Calculated properties

## tetragonal MgAuGa5 (P4/mmm)
r²SCAN results
R at λ = 450 nm: 80 %
R at λ = 550 nm: 75 %
R at λ = 633 nm: 76 %
R at λ = 650 nm: 76 %

## cubic Ba4SrSb3O12 (Im-3m)
r²SCAN results
R at λ = 450 nm: 12 %
R at λ = 550 nm: 10 %
R at λ = 633 nm: 9 %
R at λ = 650 nm: 8 %